{"formula": "AlInTe3", "sg": "Cc", "xc": "HSE", "HSE06 minimum same-k energy spacing from the lowest conduction band to the next near the conduction band minimum (up to 5 eV) [eV]": 0.18}